When cubic perovskite AgZnF3 is calculated with HSE06 under pressure (with r2SCAN's cells and pressures), the HSE06 gap's slope with the logarithm of the volume is 1.88 eV and the least direct HSE06 gap's slope with the logarithm of the volume is -1.26 eV.